compound; symmetry; functional; result
buetschliite (K2Ca(CO3)2); -; BEEF-vdW; unit-cell volume (hexagonal axes, Z = 3) 484.1 Å³
NaCa3C16Cl3; P3m1; r2SCAN+rVV10; cell volume (Z = 1) 338.3 Å³
NdGaO3; Pnma; BEEF-vdW; volume of the unit cell (20 atoms) 242.4 Å³
P-phase NaNbO3; Pbcm; revPBE+D3; "volume of the unit cell 476.8 Å³; number of atoms in the cell 40; volume per atom 11.92 Å³"
Cd2TiO4; Fd-3m; r2SCAN; "conventional cell volume 726.9 Å³; number of formula units Z 8"
SrLa7; Fm-3m; r2SCAN; "cell volume (32 atoms) 1241 Å³; volume per atom 38.78 Å³"
SrLa2RuO6; R-3; SevenNet-l3i5 (machine-learned potential); "cell volume (hexagonal axes, 30 atoms) 461.6 Å³; volume per atom 15.39 Å³"
Cs3RhF6; R-3; HSE06; "volume of the conventional unit cell (hexagonal axes) 652.3 Å³; number of atoms in the cell 30; volume per atom 21.74 Å³"
HfWAs4; Cm; r2SCAN+rVV10; "conventional cell volume (Z = 2) 217.8 Å³; volume per atom 18.15 Å³"
Pd3TeSSe4; P3m1; rev-vdW-DF2; "unit cell volume 181.4 Å³; number of atoms in the cell 9"
Hf5Al2C3; R-3m; r2SCAN; "cell volume V (hexagonal axes, 30 atoms) 471.4 Å³; volume per atom 15.71 Å³"
Ta4FeZn; P4/mcc; r2SCAN; "unit-cell volume 193.8 Å³; number of atoms in the cell 12; volume per atom 16.15 Å³"
KTlI2; P-3m1; MACE-MPA-0 (machine-learned potential); conventional cell volume (Z = 1) 185.1 Å³
PbSnS2; Amm2; rVV10; "unit cell volume 206.3 Å³; number of formula units Z 2"
CdIn2GeN4; Pmn21; r2SCAN+rVV10; "unit cell volume (Z = 2) 227.5 Å³; volume per atom 14.22 Å³"
ordered Ga0.5Al0.5; Pm-3m; PBEsol; volume of the unit cell (2 atoms) 34.70 Å³
MgHfGeO5; Cmc21; TM; unit-cell volume (Z = 4) 383.8 Å³
TiTeSe; P21/m; r2SCAN+rVV10; "cell volume 151.0 Å³; number of formula units Z 2"
Zr3O; R-3c; r2SCAN; "cell volume (hexagonal axes, Z = 6) 431.8 Å³; volume per atom 17.99 Å³"
AgAlC4N4; P-43m; vdW-DF3-opt2; cell volume V (Z = 1) 233.5 Å³
Rb2FeO3; C2/c; r2SCAN+U; "volume of the unit cell 406.6 Å³; number of formula units Z 4"
LiCuO2; I41/amd; r2SCAN+U; "cell volume V (Z = 8) 291.8 Å³; volume per atom 9.120 Å³"
1T-PdTe2; -; PBEsol; unit-cell volume (Z = 1) 71.61 Å³
Ca3PbSe4; P4/mmm; PBEsol; "cell volume 210.5 Å³; number of formula units Z 1"
Cs2SbO3F; I4mm; AM05; conventional cell volume (14 atoms) 270.7 Å³
WSSe; P-3m1; vdW-DF-cx; "unit-cell volume 114.0 Å³; number of formula units Z 2; volume per atom 19.00 Å³"
Ca2TlN; Cmcm; r2SCAN; "cell volume V 354.2 Å³; number of formula units Z 4; volume per atom 22.14 Å³"
Ag3AlGa2O6; C2/m; MS1; cell volume V (Z = 2) 282.8 Å³
In2NSe; R-3m; PW91; "unit-cell volume (hexagonal axes) 229.7 Å³; number of atoms in the cell 12; volume per atom 19.14 Å³"
Nb3Ir2NiZnAl2; Amm2; PBEsol; "volume of the unit cell (Z = 2) 267.9 Å³; volume per atom 14.88 Å³"
Cu4Ge; I4/m; PBEsol; "volume of the conventional unit cell 120.1 Å³; number of atoms in the cell 10"
Ni2TaTe3; P21/m; r2SCAN+rVV10; "unit-cell volume 253.3 Å³; number of formula units Z 2"